DFT results

## ZrHfS2Se2 (space group Cm, #8), sheet, layer number N = 1
PET-OMAD-S+D3(BJ) (machine-learned potential) results
energy of cleavage: 0.70 J m⁻²

## TlKO (space group P21/m, #11)
r2SCAN+rVV10 results
net magnetic moment μ: 0.00 μB/atom

## Ti2SnPb3O9 (space group P4mm, #99)
DFT (PBE) results
directionally averaged hole effective mass (harmonic mean): 0.719 m_0
G_Hill: 32.17 GPa
E_VRH: 83.44 GPa
elastic stiffness c11: 173.7 GPa
elastic stiffness c12: 88.80 GPa

## WV (space group Cmmm, #65), (010) surface plane
r2SCAN+rVV10 results
E_surf: 3.45 J m⁻²

## TaCaN2 (space group R-3m, #166)
r2SCAN, from the optical spectrum results
Drude plasma energy ħω_p: 5.35 eV

## MnO2 (space group Fd-3m, #227)
r2SCAN+U results
maximum spin polarization of the current over all directions: 0.0 %
largest altermagnetic band splitting: 0.00 eV
average altermagnetic (AM) splitting of opposite-spin bands: 0.000 eV
altermagnetic (AM) stabilisation energy ΔE = min(E_non-AM) − min(E_AM): -22.8 meV per magnetic atom

## Ga3CuCo (space group P3m1, #156)
DFT (r2SCAN) results
net magnetic moment μ: 0.00 μB/atom

## In2CuMg3 (space group P4/mmm, #123)
phonons alone in PBEsol, at 300 K results
electron MFP at 300 K: 13.1 nm